DFT results

Q: What does r2SCAN give for the Al–Hf complex (Al_Zr–Hf_Zr) in m-ZrO2?
A: The E_bind for (Al_Zr-Hf_Zr)⁰ from Al_Zr⁰ + Hf_Zr⁰ (isolated defects minus complex) is 0.01 eV and the E_bind for (Al_Zr-Hf_Zr)⁻¹ from Al_Zr⁻¹ + Hf_Zr⁰ (isolated defects minus complex) is 0.02 eV.

Task: estimate the r²SCAN+U result for inverse spinel NiFe2O4 [Imma] (temp. 300 K).
Answer: median MFP of heat-carrying phonons 180 nm, median group velocity vg of the heat carriers 3.9 km/s and median lifetime of the phonons responsible for heat conduction 36 ps

Q: What does r²SCAN+rVV10 give for the (01-1) Hg8Cd3VTe12 surface [P1] (remark: perhaps lowered by a distortion)?
A: The surface formation energy is 0.4 J/m².

Q: What does r2SCAN give for the (010) surface of Ca2CuF8 [C2/m] (ending in 2 F over Ca2CuF4, from the bulk band edges)?
A: The CBM depth below vacuum is 8.6 eV.

Task: estimate the r2SCAN result for CsNaTcF6 [P-31c].
Answer: calculated bandgap 2.9 eV

Task: estimate the r²SCAN+U result for Mg6NiMnO8 [P4/mmm].
Answer: constant-volume specific heat (Cv, 298 K) 0.787 J g⁻¹ K⁻¹

Q: What does r2SCAN give for the (101) Ir3Co4 surface [I4/mmm] (slab thickness = 7.9 Å)?
A: The surface formation energy is 2.6 J/m².

Q: What does r2SCAN give for Pb2UO2(TeO3)3 [P2_1/c]?
A: The calculated Eg^dir (with SOC) is 1.83 eV.

Task: estimate the r2SCAN result for EuBS3O12 [C2/c].
Answer: 5d-projected electron count per Eu site in the occupied bands 1.1, mean energy of the filled europium 5d states measured from the valence band edge -4.64 eV, 4f-projected electron count per Eu site in the occupied bands 6.2, mean energy of the filled europium 4f states measured from the valence band edge -1.08 eV, 2p-projected electron count per B site in the occupied bands 1.1 and mean energy of the filled boron 2p states measured from the valence band edge -7.87 eV

Q: What does r²SCAN+rVV10 shifted to the HSE06 gap give for LiGaCl4 [I-4]?
A: The optical absorption edge at 1 μm⁻¹ (direct transitions only) is 6.19 eV, the calculated absorption onset relative to the band gap is 0.01 eV, the optical absorption edge at 10 μm⁻¹ (direct transitions only) is 6.53 eV, the α at 589 nm (direct transitions only) is 0.00 per μm and the η_max of an ideal 0.5 μm thick solar cell (direct transitions only) is 0.0 %.

Q: What does r²SCAN+rVV10 with HSE06 band edges give for a film of TiB2(10-11) [P6/mmm] on Si3Ge(210) [P-4m2] [diamond structure (310)] (remark: this method failed a lab check: a barrier's change between two metals on one substrate)?
A: The n-type Schottky barrier height is 0.41 eV and the p-type Schottky barrier height is 0.41 eV.

Q: What does r2SCAN give for HfCo4Sn6 [I-42m]?
A: The ωp is 2.78 eV, the r.m.s. Fermi speed is 3.48 ×10⁵ m/s, the product of electrical resistivity ρ and carrier mean free path λ is 23.0 ×10⁻¹⁶ Ω m², the minimum plasma frequency is 2.69 eV, the maximum plasma frequency is 2.96 eV and the resistivity–mean free path product along the best axis is 20.1 ×10⁻¹⁶ Ω m².